Simulation summary

Q: What does r2SCAN give for Y2CF2 (P-3m1) (300 K)?
A: The frequency below which heat is carried (50%) is 90 cm-1 and the frequency below which heat is carried (90%) is 219 cm-1.

Q: What does CAM-B3LYP give for Li4Co7O16 (P2_1)?
A: The computed band gap is 4.9 eV.